DFT results

We ran LAK on LaBaTe2 (P4/mmm) and found that its conventional cell volume (Z = 1) is 161.0 Å³ and its volume per atom is 40.25 Å³.
When Ga3Pt2FeU3 (P-6) is calculated with LDA, the conventional cell volume (Z = 1) is 154.5 Å³.
We ran PET-OMat-S (machine-learned potential) on Bi2Sr4Rb3KAs2 (Imm2) and found that its conventional cell volume is 1071 Å³, its number of atoms in the cell is 24 and its volume per atom is 44.63 Å³.
When calcium carbodiimide (R-3m) is calculated with r2SCAN, the conventional cell volume (hexagonal axes) is 174.7 Å³ and the number of atoms in the cell is 12.
We ran MACE-MPA-0 (machine-learned potential) on SrLu2Se4 (Fd-3m) and found that its conventional cell volume (56 atoms) is 1748 Å³.
When LaCrCl5F (I4mm) is calculated with HSE06, the conventional cell volume is 484.5 Å³, the number of formula units Z is 2 and the volume per atom is 30.28 Å³.
We ran r²SCAN+rVV10 on Ti5As2 (Pnma) and found that its conventional cell volume is 451.4 Å³, its number of atoms in the cell is 28 and its volume per atom is 16.12 Å³.
We ran r2SCAN on Ti3MnB4 (Pmmm) and found that its conventional cell volume (Z = 1) is 77.84 Å³.
We ran r²SCAN+rVV10 on Os3P3Te2Se (P21/c) and found that its conventional cell volume (Z = 4) is 650.2 Å³ and its volume per atom is 18.06 Å³.
When VOF2 (P1) is calculated with r²SCAN+U, the conventional cell volume is 298.8 Å³ and the number of formula units Z is 6.
We ran HSE06 on Ni2Ru2CoRh (Cm) (remark: doubtful) and found that its conventional cell volume (24 atoms) is 306.0 Å³ and its volume per atom is 12.75 Å³.
We ran HSE06 on TiZrCa2Ge2O10 (P-1) and found that its conventional cell volume is 202.7 Å³ and its number of atoms in the cell is 16.
When lanthanum orthotantalate (Cmc21) is calculated with PBEsol, the conventional cell volume is 324.2 Å³, the number of atoms in the cell is 24 and the volume per atom is 13.51 Å³.
When In3GaO6 (R3) is calculated with PBE, the conventional cell volume (hexagonal axes) is 371.9 Å³, the number of atoms in the cell is 30 and the volume per atom is 12.40 Å³.
When ThLa3 (I4/mcm) is calculated with r²SCAN+rVV10, the conventional cell volume is 547.4 Å³ and the number of atoms in the cell is 16.
When Cu2CdSiS2Te2 (C2) is calculated with HSE06, the conventional cell volume (16 atoms) is 376.4 Å³.
When SnBe2SiAs4 (I-4) is calculated with r²SCAN-L, the conventional cell volume (16 atoms) is 330.3 Å³.
When SnZrO3 (P4mm) is calculated with LDA, the conventional cell volume (5 atoms) is 69.37 Å³.
When CeRuGa2 (P21/m) is calculated with r2SCAN, the conventional cell volume (8 atoms) is 147.6 Å³ and the volume per atom is 18.45 Å³.
When ordered Fe3Sn0.5Si0.5 (P4/mmm) is calculated with r2SCAN, the conventional cell volume is 101.1 Å³ and the number of atoms in the cell is 8.
We ran PBEsol on Cd2SnPbAs2Sb2 (P1) and found that its conventional cell volume is 254.1 Å³ and its number of atoms in the cell is 8.
We ran PET-OMat-S+D3(BJ) (machine-learned potential) on Be7MgS5Se3 (P3m1) and found that its conventional cell volume is 254.7 Å³ and its number of formula units Z is 1.
We ran LDA on monoclinic wolframite scandium orthoniobate and found that its conventional cell volume is 133.0 Å³ and its number of formula units Z is 2.
We ran WC on Pt2Mg (Fd-3m) and found that its conventional cell volume (Z = 8) is 412.1 Å³.
We ran BEEF-vdW on Al3P2As (C2/c) and found that its conventional cell volume is 408.2 Å³ and its number of formula units Z is 4.
We ran r²SCANh on LaAsS3 (Pna21) and found that its conventional cell volume (20 atoms) is 479.0 Å³.
We ran PET-MAD-S 1.6 (machine-learned potential) on BiKSeTe (R3m) and found that its conventional cell volume (hexagonal axes) is 406.7 Å³ and its number of atoms in the cell is 12.
We ran r2SCAN on gamma′-divanadium pentoxide (Pnma) and found that its conventional cell volume is 363.4 Å³ and its number of formula units Z is 4.
We ran PBEsol on aluminum(III) oxide (R-3) and found that its conventional cell volume (hexagonal axes) is 269.9 Å³, its number of atoms in the cell is 30 and its volume per atom is 8.996 Å³.
We ran SevenNet-0 (machine-learned potential) on spinel magnesium thioaluminate and found that its conventional cell volume (Z = 8) is 1069 Å³.
We ran HSE06 on Ga3InNSb3 (Cm) and found that its conventional cell volume (16 atoms) is 368.0 Å³ and its volume per atom is 23.00 Å³.
We ran r²SCAN+U on FeCdMgO4 (C2/c) and found that its conventional cell volume (Z = 4) is 326.2 Å³ and its volume per atom is 11.65 Å³.